Compound & Space group & Functional & Result \\
\hline
Sn$_{6}$RuCo$_{3}$Zr$_{6}$ & P$\bar{6}$ & DFT-PBEsol & volume of the conventional unit cell (16 atoms) 301.0 Å³; volume per atom 18.81 Å³ \\
CuCo & Pm$\bar{3}$m & EAM (force field) & volume of the conventional unit cell 23.36 Å³; number of atoms in the cell 2 \\
BaNa$_{5}$Br$_{7}$ & Cmcm & r²SCAN+rVV10 & volume of the conventional unit cell 1454 Å³; number of atoms in the cell 52; volume per atom 27.96 Å³ \\
TiBi$_{2}$MgO$_{6}$ & R$\bar{3}$ & vdW-DF & volume of the conventional unit cell (hexagonal axes) 393.7 Å³; number of atoms in the cell 30 \\
TiCrGa6 & P4/mmm & MACE-MPA-0 (machine-learned potential) & volume of the conventional unit cell 123.4 Å³; number of formula units Z 1 \\
Ca2Y2Al4O11 & Cm & DFT (r2SCAN) & volume of the conventional unit cell (38 atoms) 412.7 Å³ \\
SnMoHf & I4mm & DFT (r2SCAN) & volume of the conventional unit cell (6 atoms) 115.1 Å³ \\
NiBe & Pm$\bar{3}$m & DFT-PBEsol & volume of the conventional unit cell (Z = 1) 17.25 Å³; volume per atom 8.623 Å³ \\
La4MnO7 & P63mc & PBE+U & volume of the conventional unit cell 390.0 Å³; number of formula units Z 2 \\
SrGeS$_{3}$ & R3m & rev-vdW-DF2 & volume of the conventional unit cell (hexagonal axes) 333.1 Å³; number of formula units Z 3 \\
CuScO3 & Pnma & DFT (r2SCAN) & volume of the conventional unit cell (20 atoms) 195.2 Å³ \\
CaH$_{2}$Te$_{2}$ & P$\bar{3}$m1 & r²SCAN+rVV10 & volume of the conventional unit cell (5 atoms) 135.5 Å³ \\
Ga$_{3}$InSb$_{2}$As$_{2}$ & P3m1 & SCAN+rVV10 & volume of the conventional unit cell 214.8 Å³; number of formula units Z 1; volume per atom 26.85 Å³ \\
Ga$_{2}$PdLi & Fm$\bar{3}$m & DFT (r2SCAN) & volume of the conventional unit cell (16 atoms) 227.8 Å³ \\
FeCu$_{3}$S$_{8}$ & R$\bar{3}$ & r²SCAN+rVV10 & volume of the conventional unit cell (hexagonal axes, Z = 3) 543.6 Å³ \\
AlNdGe & I4$_{1}$md & PBE0 & volume of the conventional unit cell 264.8 Å³; number of formula units Z 4 \\
WMoTe$_{4}$ & P$\bar{6}$m2 & rev-vdW-DF2 & volume of the conventional unit cell 152.4 Å³; number of formula units Z 1 \\
Mg3ZnSeTe3 & Cm & PET-OMAD-S (machine-learned potential) & volume of the conventional unit cell 482.2 Å³; number of formula units Z 2 \\
CSi9 & R3m & DFT (r2SCAN) & volume of the conventional unit cell (hexagonal axes) 546.4 Å³; number of atoms in the cell 30; volume per atom 18.21 Å³ \\
Co2Si & P-62m & DFT (r2SCAN) & volume of the conventional unit cell 99.52 Å³; number of formula units Z 3; volume per atom 11.06 Å³ \\
Zr4SiN3 & P2/m & DFT-PBEsol & volume of the conventional unit cell (8 atoms) 110.0 Å³ \\
NbTa & Pm$\bar{3}$m & DFT-PBE & volume of the conventional unit cell 36.37 Å³; number of formula units Z 1 \\
corderoite (Hg$_{3}$S$_{2}$Cl$_{2}$) & - & hybrid DFT (HSE06) & volume of the conventional unit cell (Z = 4) 759.2 Å³ \\
MnCo & Pm-3m & MEAM (force field) & volume of the conventional unit cell 22.77 Å³; number of formula units Z 1 \\